Simulation summary

Q: What does GGA-PBE give for Mn2TeO6 (space group Pmn21)?
A: The total magnetic moment is 0.00 μB per formula unit.

Task: estimate the PBE+D3(BJ) result for HfVSe4 (space group C2/m).
Answer: total magnetic moment 1.13 μB per formula unit

Task: estimate the LDA (VWN) result for Mn3Pt (space group Pm-3m) (remark: not the ground state).
Answer: total magnetic moment 1.20 μB per formula unit

Task: estimate the r²SCAN+rVV10 result for TlInCl6 (space group R-3).
Answer: total magnetic moment 0.00 μB per formula unit

Task: estimate the r2SCAN meta-GGA result for ZrZnGa (space group Cmmm).
Answer: total magnetic moment 0.00 μB per formula unit

Q: What does r2SCAN meta-GGA give for SrCd2In (space group Amm2)?
A: The total magnetic moment is 0.00 μB per formula unit.

Task: estimate the r2SCAN meta-GGA result for LaRu2Ge2 (space group I4/mmm).
Answer: total magnetic moment 0.00 μB per formula unit

Task: estimate the r2SCAN meta-GGA result for Zr2TiNbSb2 (space group Immm).
Answer: total magnetic moment 0.00 μB per formula unit